First-principles data

## PtRh2YB (space group P4/mmm, #123)
r2SCAN results
heat capacity at 50 K and constant volume: 38.0 J/(mol K)
heat capacity at 100 K and constant volume: 75.0 J/(mol K)
heat capacity at 200 K and constant volume: 100.0 J/(mol K)
heat capacity at 298 K and constant volume: 110.5 J/(mol K)
heat capacity at 600 K and constant volume: 120.5 J/(mol K)
heat capacity at 1000 K and constant volume: 123.0 J/(mol K)

## MoUO5 (space group Pcca, #54)
r²SCAN+U results
heat capacity at 50 K and constant volume: 22.4 J/(mol K)
heat capacity at 100 K and constant volume: 62.3 J/(mol K)
heat capacity at 200 K and constant volume: 112.7 J/(mol K)
heat capacity at 298 K and constant volume: 136.5 J/(mol K)
heat capacity at 600 K and constant volume: 161.7 J/(mol K)
heat capacity at 1000 K and constant volume: 169.4 J/(mol K)

## Sr2NBr (space group R-3m, #166)
r2SCAN results
heat capacity at 50 K and constant volume: 34.4 J/(mol K)
heat capacity at 100 K and constant volume: 65.2 J/(mol K)
heat capacity at 200 K and constant volume: 86.8 J/(mol K)
heat capacity at 298 K and constant volume: 93.2 J/(mol K)
heat capacity at 600 K and constant volume: 98.0 J/(mol K)
heat capacity at 1000 K and constant volume: 99.2 J/(mol K)

## NiCu2SiO5 (space group C2/m, #12)
r²SCAN+U results
heat capacity at 50 K and constant volume: 21.6 J/(mol K)
heat capacity at 100 K and constant volume: 64.8 J/(mol K)
heat capacity at 200 K and constant volume: 126.9 J/(mol K)
heat capacity at 298 K and constant volume: 162.0 J/(mol K)
heat capacity at 600 K and constant volume: 203.4 J/(mol K)
heat capacity at 1000 K and constant volume: 216.0 J/(mol K)

## InCuTeS (space group Cc, #9)
r²SCAN+rVV10 results
heat capacity at 50 K and constant volume: 38.4 J/(mol K)
heat capacity at 100 K and constant volume: 67.2 J/(mol K)
heat capacity at 200 K and constant volume: 88.4 J/(mol K)
heat capacity at 298 K and constant volume: 94.0 J/(mol K)
heat capacity at 600 K and constant volume: 98.4 J/(mol K)
heat capacity at 1000 K and constant volume: 99.2 J/(mol K)

## RbBS2 (space group R-3c, #167)
r²SCAN+rVV10 results
heat capacity at 50 K and constant volume: 33.6 J/(mol K)
heat capacity at 100 K and constant volume: 52.0 J/(mol K)
heat capacity at 200 K and constant volume: 70.0 J/(mol K)
heat capacity at 298 K and constant volume: 80.0 J/(mol K)
heat capacity at 600 K and constant volume: 92.4 J/(mol K)
heat capacity at 1000 K and constant volume: 96.8 J/(mol K)

## SrLi2SiO4 (space group P3_121, #152)
r2SCAN results
heat capacity at 50 K and constant volume: 14.4 J/(mol K)
heat capacity at 100 K and constant volume: 48.0 J/(mol K)
heat capacity at 200 K and constant volume: 104.8 J/(mol K)
heat capacity at 298 K and constant volume: 139.2 J/(mol K)
heat capacity at 600 K and constant volume: 179.2 J/(mol K)
heat capacity at 1000 K and constant volume: 191.2 J/(mol K)

## BiRbO2 (space group C2/c, #15)
r2SCAN results
heat capacity at 50 K and constant volume: 34.4 J/(mol K)
heat capacity at 100 K and constant volume: 56.0 J/(mol K)
heat capacity at 200 K and constant volume: 78.0 J/(mol K)
heat capacity at 298 K and constant volume: 87.6 J/(mol K)
heat capacity at 600 K and constant volume: 96.4 J/(mol K)
heat capacity at 1000 K and constant volume: 98.4 J/(mol K)

## LaZnInS3 (space group Pnma)
r2SCAN results
heat capacity at 50 K and constant volume: 56.4 J/(mol K)
heat capacity at 100 K and constant volume: 100.8 J/(mol K)
heat capacity at 200 K and constant volume: 132.6 J/(mol K)
heat capacity at 298 K and constant volume: 141.6 J/(mol K)
heat capacity at 600 K and constant volume: 147.6 J/(mol K)
heat capacity at 1000 K and constant volume: 148.8 J/(mol K)

## Sr3AlSb3 (space group Cmce)
r²SCAN+rVV10 results
heat capacity at 50 K and constant volume: 84.0 J/(mol K)
heat capacity at 100 K and constant volume: 133.7 J/(mol K)
heat capacity at 200 K and constant volume: 161.0 J/(mol K)
heat capacity at 298 K and constant volume: 168.0 J/(mol K)
heat capacity at 600 K and constant volume: 172.9 J/(mol K)
heat capacity at 1000 K and constant volume: 174.3 J/(mol K)

## TlBa3Br (space group P2_1/m, #11)
r²SCAN+rVV10 results
heat capacity at 50 K and constant volume: 92.5 J/(mol K)
heat capacity at 100 K and constant volume: 115.0 J/(mol K)
heat capacity at 200 K and constant volume: 122.0 J/(mol K)
heat capacity at 298 K and constant volume: 123.5 J/(mol K)
heat capacity at 600 K and constant volume: 124.5 J/(mol K)
heat capacity at 1000 K and constant volume: 124.5 J/(mol K)

## BiSe2 (space group C2/m, #12)
r²SCAN+rVV10 results
heat capacity at 50 K and constant volume: 37.5 J/(mol K)
heat capacity at 100 K and constant volume: 59.1 J/(mol K)
heat capacity at 200 K and constant volume: 70.2 J/(mol K)
heat capacity at 298 K and constant volume: 72.6 J/(mol K)
heat capacity at 600 K and constant volume: 74.4 J/(mol K)
heat capacity at 1000 K and constant volume: 74.7 J/(mol K)

## CrLi5Cl8 (space group Cmmm, #65)
r²SCAN+U results
heat capacity at 50 K and constant volume: 70 J/(mol K)
heat capacity at 100 K and constant volume: 188 J/(mol K)
heat capacity at 200 K and constant volume: 290 J/(mol K)
heat capacity at 298 K and constant volume: 319 J/(mol K)
heat capacity at 600 K and constant volume: 342 J/(mol K)
heat capacity at 1000 K and constant volume: 346 J/(mol K)

## Mg7Cu2O9 (space group P-1, #2)
r2SCAN results
heat capacity at 50 K and constant volume: 18 J/(mol K)
heat capacity at 100 K and constant volume: 97 J/(mol K)
heat capacity at 200 K and constant volume: 259 J/(mol K)
heat capacity at 298 K and constant volume: 342 J/(mol K)
heat capacity at 600 K and constant volume: 418 J/(mol K)
heat capacity at 1000 K and constant volume: 437 J/(mol K)

## WScN3 (space group P2_1/m, #11)
r2SCAN results
heat capacity at 50 K and constant volume: 11.5 J/(mol K)
heat capacity at 100 K and constant volume: 34.5 J/(mol K)
heat capacity at 200 K and constant volume: 69.5 J/(mol K)
heat capacity at 298 K and constant volume: 89.0 J/(mol K)
heat capacity at 600 K and constant volume: 112.5 J/(mol K)
heat capacity at 1000 K and constant volume: 120.0 J/(mol K)

## SnMnO4 (space group I-4m2, #119)
r²SCAN+U results
heat capacity at 50 K and constant volume: 13.2 J/(mol K)
heat capacity at 100 K and constant volume: 42.0 J/(mol K)
heat capacity at 200 K and constant volume: 85.8 J/(mol K)
heat capacity at 298 K and constant volume: 110.4 J/(mol K)
heat capacity at 600 K and constant volume: 137.4 J/(mol K)
heat capacity at 1000 K and constant volume: 144.6 J/(mol K)

## ZnSiF6 (space group R-3, #148)
r2SCAN results
heat capacity at 50 K and constant volume: 23.2 J/(mol K)
heat capacity at 100 K and constant volume: 62.4 J/(mol K)
heat capacity at 200 K and constant volume: 119.2 J/(mol K)
heat capacity at 298 K and constant volume: 150.4 J/(mol K)
heat capacity at 600 K and constant volume: 184.0 J/(mol K)
heat capacity at 1000 K and constant volume: 193.6 J/(mol K)

## TbNaCs2Cl6 (space group Fm-3m, #225)
r²SCAN+rVV10 results
heat capacity at 50 K and constant volume: 127 J/(mol K)
heat capacity at 100 K and constant volume: 189 J/(mol K)
heat capacity at 200 K and constant volume: 229 J/(mol K)
heat capacity at 298 K and constant volume: 239 J/(mol K)
heat capacity at 600 K and constant volume: 247 J/(mol K)
heat capacity at 1000 K and constant volume: 248 J/(mol K)

## NbAlO4 (space group C2/m, #12)
r2SCAN results
heat capacity at 50 K and constant volume: 8.4 J/(mol K)
heat capacity at 100 K and constant volume: 33.0 J/(mol K)
heat capacity at 200 K and constant volume: 78.6 J/(mol K)
heat capacity at 298 K and constant volume: 105.0 J/(mol K)
heat capacity at 600 K and constant volume: 134.4 J/(mol K)
heat capacity at 1000 K and constant volume: 144.0 J/(mol K)

## PbFCl-type LaSF
r2SCAN results
heat capacity at 50 K and constant volume: 15.3 J/(mol K)
heat capacity at 100 K and constant volume: 40.5 J/(mol K)
heat capacity at 200 K and constant volume: 62.4 J/(mol K)
heat capacity at 298 K and constant volume: 68.7 J/(mol K)
heat capacity at 600 K and constant volume: 73.2 J/(mol K)
heat capacity at 1000 K and constant volume: 74.4 J/(mol K)

## SrTeO3 (space group P2_1/c, #14)
r2SCAN results
heat capacity at 50 K and constant volume: 28.0 J/(mol K)
heat capacity at 100 K and constant volume: 58.5 J/(mol K)
heat capacity at 200 K and constant volume: 87.5 J/(mol K)
heat capacity at 298 K and constant volume: 101.5 J/(mol K)
heat capacity at 600 K and constant volume: 117.0 J/(mol K)
heat capacity at 1000 K and constant volume: 122.0 J/(mol K)

## Cu2CaO4 (space group I4_1/a, #88)
r2SCAN results
heat capacity at 50 K and constant volume: 13.3 J/(mol K)
heat capacity at 100 K and constant volume: 48.3 J/(mol K)
heat capacity at 200 K and constant volume: 101.5 J/(mol K)
heat capacity at 298 K and constant volume: 130.9 J/(mol K)
heat capacity at 600 K and constant volume: 161.0 J/(mol K)
heat capacity at 1000 K and constant volume: 169.4 J/(mol K)

## Ta2MgO6 (space group Pbcn, #60)
r2SCAN results
heat capacity at 50 K and constant volume: 19.8 J/(mol K)
heat capacity at 100 K and constant volume: 61.2 J/(mol K)
heat capacity at 200 K and constant volume: 127.8 J/(mol K)
heat capacity at 298 K and constant volume: 164.7 J/(mol K)
heat capacity at 600 K and constant volume: 205.2 J/(mol K)
heat capacity at 1000 K and constant volume: 216.9 J/(mol K)

## Cu2Cd Laves phase (space group P63/mmc)
r2SCAN results
heat capacity at 50 K and constant volume: 29.4 J/(mol K)
heat capacity at 100 K and constant volume: 54.6 J/(mol K)
heat capacity at 200 K and constant volume: 68.7 J/(mol K)
heat capacity at 298 K and constant volume: 72.0 J/(mol K)
heat capacity at 600 K and constant volume: 74.1 J/(mol K)
heat capacity at 1000 K and constant volume: 74.7 J/(mol K)